1. brandtite Ca$_{2}$Mn(AsO$_{4}$)$_{2}$·2H$_{2}$O: r2SCAN+U conventional cell volume (38 atoms) 412.3 Å³, volume per atom 10.85 Å³
2. Li$_{2}$MgH$_{4}$ (Cmmm): r2SCAN meta-GGA conventional cell volume 141.5 Å³, number of formula units Z 2
3. LuGaHfO$_{5}$ (Pnma): r2SCAN meta-GGA conventional cell volume 385.0 Å³, number of formula units Z 4, volume per atom 12.03 Å³
4. CaIn$_{2}$Se$_{4}$ (I$\bar{4}$2m): MACE-MPA-0 (machine-learned potential) conventional cell volume 460.4 Å³, number of formula units Z 2, volume per atom 32.88 Å³
5. KLiIn$_{2}$Se$_{4}$ (I$\bar{4}$): DFT (PBEsol) conventional cell volume 463.5 Å³, number of formula units Z 2
6. Cu$_{2}$PtGa (F$\bar{4}$3m): r2SCAN meta-GGA conventional cell volume 211.2 Å³, number of atoms in the cell 16
7. Li$_{4}$ZnSb$_{2}$ (R3m): r2SCAN+rVV10 conventional cell volume (hexagonal axes, 21 atoms) 397.1 Å³
8. LaNiGa$_{2}$ (Cmmm): PET-OMAD-S (machine-learned potential) conventional cell volume 306.3 Å³, number of formula units Z 4, volume per atom 19.14 Å³
9. SrHgIn$_{2}$Ge (I4mm): PET-MAD-S 1.6 (machine-learned potential) conventional cell volume 262.3 Å³, number of atoms in the cell 10
10. rock salt ZrN (Fm$\bar{3}$m): r2SCAN meta-GGA conventional cell volume 96.45 Å³, number of formula units Z 4
11. WNi$_{3}$Mg$_{2}$ (P4/mmm): SevenNet-0 (machine-learned potential) (remark: doubtful: it relaxed to a cell whose proportions differ from the given one's by over 8%) conventional cell volume (6 atoms) 84.83 Å³, volume per atom 14.14 Å³
12. Mg4Nb2Pd3Au3 (I4/mmm): HSE06 hybrid DFT conventional cell volume (Z = 2) 396.6 Å³, volume per atom 16.53 Å³
13. AlB2-type MgB$_{2}$: CHGNet 0.3.0 (machine-learned potential) conventional cell volume (3 atoms) 28.83 Å³
14. Cu$_{2}$ZrS$_{3}$ (Cc): PET-OMAD-S (machine-learned potential) conventional cell volume (24 atoms) 459.8 Å³
15. AlGaP$_{2}$ (P$\bar{4}$m2): PBEsol+D3(BJ) conventional cell volume (4 atoms) 80.56 Å³
16. V$_{3}$Cu (Cmmm): HSE06 hybrid DFT conventional cell volume (Z = 2) 101.9 Å³
17. hexagonal RbNiF$_{3}$ (P6$_{3}$/mmc): r2SCAN+U conventional cell volume 423.6 Å³, number of atoms in the cell 30
18. Pb3ZrTi2O9 (P4mm): DFT (PBEsol) conventional cell volume 196.8 Å³, number of formula units Z 1
19. Zr$_{2}$NbRuN$_{4}$ (Pmm2): PET-OMat-S (machine-learned potential) conventional cell volume 94.24 Å³, number of formula units Z 1
20. Sc3GeN (Pm-3m): PET-OMat-S (machine-learned potential) conventional cell volume 83.61 Å³, number of atoms in the cell 5, volume per atom 16.72 Å³
21. monoclinic TlAsSe2 (P21/c): MS2 conventional cell volume 1780 Å³, number of atoms in the cell 64, volume per atom 27.81 Å³
22. K$_{2}$CuVCl$_{6}$ (C2): r2SCAN+U+rVV10 conventional cell volume 465.4 Å³, number of atoms in the cell 20
23. LaIrPH (P4/nmm): r2SCAN meta-GGA conventional cell volume (8 atoms) 131.5 Å³, volume per atom 16.44 Å³
24. CoNi$_{7}$Si$_{8}$ (P$\bar{1}$): DFT (PBEsol) conventional cell volume (32 atoms) 376.3 Å³
25. IrRh$_{2}$Te$_{3}$S$_{6}$ (C2/m): HSE06 hybrid DFT conventional cell volume 502.9 Å³, number of atoms in the cell 24
26. β-ZrNCl: r2SCAN+rVV10 conventional cell volume (hexagonal axes, 18 atoms) 311.4 Å³
27. Nb$_{2}$CrFe$_{3}$ (R$\bar{3}$m): r2SCAN meta-GGA conventional cell volume (hexagonal axes) 244.4 Å³, number of formula units Z 3
28. Nb$_{2}$VGe$_{6}$ (C222): r2SCAN meta-GGA conventional cell volume 281.9 Å³, number of atoms in the cell 18
29. GeSi$_{7}$ (P$\bar{4}$m2): r2SCAN meta-GGA conventional cell volume 163.2 Å³, number of atoms in the cell 8
30. GeSi2 (I41/amd): GFN1-xTB (tight binding) conventional cell volume (Z = 4) 273.7 Å³, volume per atom 22.81 Å³
31. CaAl$_{3}$ (P6$_{3}$/mmc): r2SCAN meta-GGA conventional cell volume 487.7 Å³, number of formula units Z 6
32. Mg$_{4}$SiGeO$_{8}$ (Pmc2$_{1}$): DFT (PBEsol) conventional cell volume 298.0 Å³, number of formula units Z 2